DFT results

formula, symmetry, theory, remark, result
Ga3AlP3As, "Cm, no. 8", GFN1-xTB (tight binding), -, unit cell volume 358.9 Å³; number of atoms in the cell 16
ZrTi2V2N5, "Immm, no. 71", DFT-PBE, -, conventional cell volume 196.4 Å³; number of formula units Z 2; volume per atom 9.820 Å³
SrCaSi, "Pnma, no. 62", hybrid DFT (HSE06), -, unit cell volume (12 atoms) 406.4 Å³
ordered Ge1.5Si1.5N4, "C2, no. 5", DFT-PBE, -, unit cell volume 298.1 Å³; number of atoms in the cell 28; volume per atom 10.65 Å³
SiO2, C2, MACE-MPA-0 (machine-learned potential), -, cell volume 421.0 Å³; number of formula units Z 8
Cs2KRbTe6, Cm, vdW-DF-cx, -, unit cell volume (20 atoms) 825.5 Å³
AlB3Sb4, "P-6m2, no. 187", DFT (LDA), -, conventional cell volume (8 atoms) 175.3 Å³
Co7Ge, Cmmm, DFT (r2SCAN), -, unit cell volume 180.3 Å³; number of formula units Z 2
Fe2Ga3Al5, "Pmmn, no. 59", DFT (r2SCAN), -, conventional cell volume 1169 Å³; number of formula units Z 8
RuBi2FeO6, "R3, no. 146", DFT-PBEsol, -, "unit cell volume (hexagonal axes, 30 atoms) 363.3 Å³; volume per atom 12.11 Å³"
L12-ordered Au3Cu, -, PET-OMat-S (machine-learned potential), -, unit-cell volume 65.92 Å³; number of atoms in the cell 4
Ba2VS4, "I4/mmm, no. 139", DFT (r2SCAN), -, unit cell volume 345.1 Å³; number of atoms in the cell 14
UPTe, "P4/nmm, no. 129", PBEsol+U, doubtful, unit cell volume (6 atoms) 144.0 Å³
CsPt2Hg2, "I4/mmm, no. 139", r2SCAN+rVV10, -, volume of the unit cell (10 atoms) 249.0 Å³
beta′-As2Te3, P21/m, r2SCAN+D4, -, volume of the conventional unit cell (Z = 8) 1158 Å³
Ba2Sb2O2Se3, "C2/m, no. 12", r2SCAN+rVV10, -, volume of the conventional unit cell 462.1 Å³; number of formula units Z 2
Y2Ni2Ga, "Immm, no. 71", DFT-PBEsol, -, conventional cell volume (10 atoms) 178.6 Å³; volume per atom 17.86 Å³
ordered CuCl0.5Br0.5, "Amm2, no. 38", DFT-PBE, -, cell volume V (8 atoms) 147.5 Å³; volume per atom 18.44 Å³
Zn4MnO2N3, "P1, no. 1", r2SCAN+rVV10, -, unit cell volume (10 atoms) 113.1 Å³
VNiSi, "Imma, no. 74", DFT (r2SCAN), -, cell volume V 139.2 Å³; number of formula units Z 4
Ca8Sb4OH2, "I4/mmm, no. 139", vdW-DF, -, unit-cell volume (30 atoms) 758.9 Å³
Zn4PS2Br, "Pmn21, no. 31", hybrid DFT (HSE06), -, volume of the unit cell 349.3 Å³; number of atoms in the cell 16
HfZr2GeO8, I-42m, hybrid DFT (HSE06), -, volume of the conventional unit cell 260.6 Å³; number of atoms in the cell 24
Cu3FeS4, "I-42m, no. 121", DFT-PBEsol, -, unit cell volume (16 atoms) 268.0 Å³